r²SCAN predicts that Y3PN5 (space group I4/mcm) has an average Bader volume of Y of 12.4 Å^3, an average Bader volume of P of 3.4 Å^3 and an average Bader volume of N of 13.8 Å^3. r²SCAN predicts that Y6BiAs2P3 (space group C2/m) has an average Bader volume of Y of 15.6 Å^3, an average Bader volume of Bi of 39.4 Å^3, an average Bader volume of As of 34.2 Å^3 and an average Bader volume of P of 32.2 Å^3.